PbBi2S4 in Pnma was studied in r2SCAN's bands fitted to HSE06's (with spin-orbit coupling), where its HSE06+SOC band gap of the bands used equals 1.06 eV. Within r2SCAN, La5CuPb3 in P6_3/mcm is found to have a heat of formation of -0.66 eV atom⁻¹. Within SevenNet-0 (machine-learned potential), indium arsenate (InAsO4) in I-4 is found to have a compression modulus of 11 GPa. Within HSE06+D3(BJ), MoSSe in P3m1 (remark: doubtful: it includes the strain energy of another functional's geometry) is found to have a heat of formation of -0.88 eV atom⁻¹. Within PBEsol, a ScV2B6(10-10) slab in P6/mmm (18.1 Å slab) is found to have an E_surf of 4.27 J/m². Zr3NiPt2ZnGa2 in Amm2 was studied in r2SCAN, where its plasma frequency ωp equals 3.30 eV, its Fermi velocity vF (rms) equals 4.35 ×10⁵ m/s, its ρ0 × λ equals 22.7 ×10⁻¹⁶ Ω m², its min. plasma freq. equals 1.25 eV, its ωp,max equals 5.36 eV and its ρ × λ (best axis) equals 9.54 ×10⁻¹⁶ Ω m². RbPbRhF6 in F-43m (at p = 2 GPa) was studied in HSE06, where its a equals 8.073 Å, its calculated density equals 6.432 g/cm³, its mean nearest-neighbour distance equals 2.157 Å, its distance from rhodium to the closest atom in its first coordination shell equals 1.958 Å, its first-shell Rh bond distance (max.) equals 1.958 Å and its volume change equals -4.167 %. Within r2SCAN, KNa3Ag2As2 in Pm is found to have an electron effective mass m* of 0.29 m₀. Within PBEsol, LuSi2TaO8 in I-4m2 (remark: without LO-TO splitting) is found to have an ω_max(Γ) of 1048 cm^-1. Ba3Sc2ZrO9 in P-3m1 (+4.5% biaxial strain in the (11-20) plane, other dimensions held) was studied in r2SCAN, where its lowest q = 0 optical phonon frequency ν_opt (minus sign if imaginary) equals 60.54 cm^-1. Within r2SCAN, W2Rh5Pt in Amm2 is found to have a bare intraband plasma frequency ħω_p of 3.76 eV, a minimum unscreened plasma energy over polarizations of 3.70 eV, a total solar absorptance of an opaque surface of 37 %, a visible light transmittance of a 10 nm film of 8 %, a hyperbolic bandwidth of 0.00 eV and a mean interband ε″ (800–2500 nm) of 42. Experimentally, InN (P63mc) has a formation enthalpy of -4.2 kcal/mol (298 K). InN in F-43m was studied in r2SCAN, where its heat of formation equals -0.09 eV atom⁻¹. A neutral Si vacancy in La5GeSi2 in Fmmm (periodic cell with 32 atoms) was studied in PBEsol, where its electronic DOS in a window of about ±0.4 eV centered on the Fermi energy equals 1.085 states/eV per atom. Within SevenNet-l3i5 (machine-learned potential), Pd2InSb in P2_1/c (remark: without LO-TO splitting) is found to have an ω_max(Γ) of 172 cm^-1. PdP3 in Im-3 was studied in r2SCAN with the coupling to phonons, where its Sommerfeld coefficient γ (r2SCAN, SOC-corrected where applicable) equals 8.43 mJ/(mol K²). Within r2SCAN+rVV10, glassy Nb2O5/GeO2/TeO2-doped ZrO2 (11.7 mol% Nb2O5, 5.6 mol% GeO2 and 5.6 mol% TeO2) (remark: a learned potential made the glass) is found to have a mass density (ρ) of 5.29 g/cm³.